Calculated properties

PmScSiO5 (space group P4/nmm) by r²SCAN => ρ 5.64 g/cm^3, energy relative to competing phases 286 meV per atom
ScZrSb (space group I4/mmm) by r²SCAN => occupation n_5p per Sb atom 3.9, E_F-referenced center of mass of the occupied Sb 5p partial DOS -3.41 eV
(112) Hf3ZrO8 surface (space group I-42m) by r²SCAN => surface energy per unit area 1.35 J/m²
wurtzite-derived Mg2SbN3 by r2SCAN+rVV10 => ρ 4.38 g/cm^3, energy relative to competing phases 28 meV per atom, cohesive energy E_c 4.05 eV/atom
ScNi4B4 (space group P42/nmc) by r²SCAN => occupation n_3d per Sc atom 1.8, E_F-referenced center of mass of the occupied Sc 3d partial DOS -2.86 eV, occupation n_3d per Ni atom 8.7, E_F-referenced center of mass of the occupied Ni 3d partial DOS -2.93 eV, occupation n_2p per B atom 2.7, E_F-referenced center of mass of the occupied B 2p partial DOS -4.88 eV
NbVO5 (space group P4/n) by r2SCAN+U => ρ 4.03 g/cm^3, energy relative to competing phases 7 meV per atom
SbOF3 (space group P-1) by r2SCAN and r2SCAN+rVV10 => largest ω_LO among the polar modes 881 1/cm
KEu2Cd2Sb3 (space group Pnma) by r2SCAN+rVV10 => atomic volume 30.1 Å^3/atom
La6SbSe5 (space group C2/m) by r2SCAN+rVV10 => single-crystal elastic constant C46 28.2 GPa
a-Te0.72Ge0.17Sb0.11 by r2SCAN+rVV10 (remark: a learned potential made the glass; this method failed its lab check; its conductivities tend to be low) => thermal conductivity (Allen-Feldman, 600 K) 0.133 W m-1 K-1
Li2BaSi (space group Pmmn) by r²SCAN => elastic shear modulus 16.3 GPa, Young's modulus 41.1 GPa, transverse contraction ratio 0.26, ρ 3.01 g/cm^3, bulk modulus of elasticity 27.6 GPa, universal anisotropy index A^U 1.3; vs measured: density = 2.95 g/cm³ (experimental)
CrMo5Te8 (space group P1), double counting: fixed, bands: r2scan, kelvin: 600 by r2SCAN+DMFT at 600 K with a fixed double counting => relative DMFT spectral weight of the magnetic ions at the poorer gap edge (taken as 0 for no gap or a gap set by a wide band) 0.00 %
Pd4Cu5Si (space group P-1) by r²SCAN => N(E_F) 0.26 per eV per atom
CaCo2Ga (space group Pmma) by r²SCAN => PDOS(E_F) of calcium 3d orbitals per eV per atom of Ca 0.24, PDOS(E_F) of cobalt 3d orbitals per eV per atom of Co 0.45, PDOS(E_F) of gallium 4s orbitals per eV per atom of Ga 0.039, PDOS(E_F) of gallium 4p orbitals per eV per atom of Ga 0.43
PbZnSeTe, indium-on-lead substitution in a sheet, site fraction 1/9 by HSE06 => computed largest E_g near the Fermi energy 0.839 eV, computed E_LUMO − E_HOMO 0.710 eV, M_tot per cell 1 μB, highest spin magnetic moment among all atomic sites 0.168 μB
MgZrSb (space group P4/nmm) by PBEsol => computed bandgap 0.00 eV
Ti2V4O9 (space group P-3c1) by r2SCAN+U with independent particles and r2SCAN+U's gap, at long wavelengths => long-wavelength birefringence in the independent-particle approximation 0.765, zero-frequency IPA refractive index n(0) 3.11
ScInGaN3 (space group P3m1), 12 GPa by HSE06 => computed bandgap 2.93 eV
K2Tl2MnCl6 (space group C2/m) by r2SCAN+U+rVV10 => E_hull 53 meV per atom, ρ 3.76 g/cm^3, formation enthalpy with spin-orbit coupling -1.617 eV/atom
Sn3SbO4F3 (space group R3) by SevenNet-0 (machine-learned potential) => enthalpy of formation -1.68 eV/atom
2H ε-gallium(II) selenide, fluorine-on-selenium substitution, 2g site at (0, 0, 0.35) by r2SCAN+rVV10 with HSE06 band edges => E_ZPL (electron capture, initial charge 0) 1.03 eV, reorganization energy for electron capture by the q = 0 defect 0.77 eV, mean phonon energy ħω for electron capture at q = 0 12 meV, lower bound to the Huang-Rhys S factor for electron capture at a centre in charge state 0 62.9, classical activation energy for non-radiative electron capture by a centre of charge 0 0.02 eV
(100) Fe4ZnGa surface (space group C2/m), film thickness 7.0 Å by HISS (remark: doubtful: the cells may differ in a second way, such as a distortion that only some of them made, so their differences needn't come from the stated change) => density of states N(E) averaged over approximately E_F ± 0.2 eV 0.309 states/eV per atom, spin polarisation of the electronic states near the Fermi level -17.51 %, highest spin magnetic moment among all atomic sites 3.076 μB
1T-titanium(IV) selenide by r2SCAN + spin-orbit coupling (remark: The undoped crystal's own electrons and holes change the coefficient by 10 μV/K or more up to 10²⁰ per cm³ at 300 K, up to 10²¹ at 600 K and up to 10²¹ at 900 K, and the second set's often at heavier doping and lower temperature too. Those values, of which some even have their sign reversed, hang on the overlap, and on giving electrons and holes the same relaxation time. r2SCAN can close a real gap. HSE06 gives these bands no gap) => Seebeck coefficient at zero doping and T = 300 K -15 uV/K, Seebeck coefficient at zero doping and T = 600 K -19 uV/K, Seebeck coefficient at zero doping and T = 900 K -16 uV/K
AgGaAl (space group C2/m) by r²SCAN => width of the hyperbolic region 0.00 eV, average interband contribution to Im(ε) in the 800–2500 nm range 53